DFT results

At the r²SCAN+U level, Sr2La2CoFeO8 (Pm) shows an energy above hull of 20 meV/atom and a density of 6.18 g/cm³.

At the r2SCAN level, RbNa₂CuO₂ (rubidium sodium copper oxide) (I4mm) shows an energy above hull of 0.0 meV/atom, a cohesive energy of 3.30 eV/atom and a density of 3.65 g/cm³.

According to r²SCAN+rVV10, AlPNCl5 (P-1) has an energy above hull of 57 meV/atom, a cohesive energy of 3.59 eV/atom and a density of 2.00 g/cm³. In experiments on AlPNCl5 (phase not stated), the density is 1.91 g/cm³ (single crystal, triclinic, X-ray density).

At the r²SCAN+rVV10 level, C₁₀H₅Cl₄NS₂ (P2₁) shows an energy above hull of 298 meV/atom, a cohesive energy of 4.77 eV/atom and a density of 1.81 g/cm³.

According to r²SCAN+U, NaLi2CoF6 (P1) has an energy above hull of 20 meV/atom and a density of 3.24 g/cm³.

According to r²SCAN+rVV10, NbRb₂OCl₅ (I4mm) has an energy above hull of 0.0 meV/atom, a cohesive energy of 4.14 eV/atom and a density of 3.19 g/cm³.

At the r²SCAN+rVV10 level, CsGaAl₂I₈ (cesium gallium aluminum iodide) (R-3) shows an energy above hull of 5 meV/atom, a cohesive energy of 2.80 eV/atom, a density of 4.23 g/cm³ and a formation energy with spin-orbit coupling of -0.877 eV/atom.

According to r2SCAN, K3InW2O9 (P-3m1) has an energy above hull of 25 meV/atom, a cohesive energy of 5.37 eV/atom, a density of 6.40 g/cm³ and a formation energy with spin-orbit coupling of -2.261 eV/atom.

According to r²SCAN+U, CdCoGe2O6 (C2/c) has an energy above hull of 4 meV/atom and a density of 5.75 g/cm³.

At the r²SCAN+U level, Rb₂MoF₆ (rubidium molybdenum fluoride) (P-3m1) shows an energy above hull of 0.0 meV/atom and a density of 4.23 g/cm³.

According to r2SCAN, Cs₆PbF₈ (cesium lead fluoride) (R-3) has an energy above hull of 36 meV/atom, a cohesive energy of 3.70 eV/atom, a density of 5.09 g/cm³ and a formation energy with spin-orbit coupling of -2.748 eV/atom.

At the r²SCAN+rVV10 level, LiCe₂I₆ (lithium cerium iodide) (P-1) shows an energy above hull of 48 meV/atom, a cohesive energy of 3.64 eV/atom, a density of 4.80 g/cm³ and a formation energy with spin-orbit coupling of -1.504 eV/atom.

At the r2SCAN level, RbSnF5 (C2/c) shows an energy above hull of 18 meV/atom, a cohesive energy of 4.06 eV/atom, a density of 3.38 g/cm³ and a formation energy with spin-orbit coupling of -2.859 eV/atom.

According to r²SCAN+U, Cu₃MnO₆ (copper manganese oxide) (P2₁/c) has an energy above hull of 152 meV/atom and a density of 5.88 g/cm³.

At the r²SCAN+rVV10 level, C₁₀H₁₁F₄N₃O₆ (C2) shows an energy above hull of 208 meV/atom, a cohesive energy of 4.79 eV/atom and a density of 1.86 g/cm³.

At the r2SCAN level, PbTbCuSe₃ (lead terbium copper selenide) (Pnma) (remark: 4f levels left out) shows an energy above hull of 0.0 meV/atom, a density of 7.55 g/cm³ and a formation energy with spin-orbit coupling of -1.156 eV/atom. In experiments on PbTbCuSe3 (orthorhombic), the density is 7.651 g/cm³ (calculated from X-ray cell).